First-principles data

| crystal | space group | case | functional | calculated E_gap [eV] |
|---|---|---|---|---|
| ordered Ga0.5Al0.5N | P4/mmm | +3% axial strain in the [100] direction | HSE06 | 2.42 |